Computed values

r2SCAN with HSE06 band edges gives V_La in monoclinic TiMgLa2O6 (P21/c, no. 14) (remark: further charges may be stable) a 0–0 transition energy for electron capture starting from charge state +1 of 3.59 eV and a Franck-Condon shift dFC for capture of an electron by a center of charge +1 of 3.28 eV.